Computed values

Rh<sub>3</sub>SrC (Pm-3m, cubic) by r2SCAN -> average QTAIM charge of Sr 1.26 e, average QTAIM charge of Rh -0.14 e, average QTAIM charge of C -0.84 e
PuPdBaO<sub>6</sub> (P-31c, trigonal) by r2SCAN -> average QTAIM charge of Ba 1.70 e, average QTAIM charge of Pd 1.48 e, average QTAIM charge of Pu 2.64 e, average QTAIM charge of O -0.97 e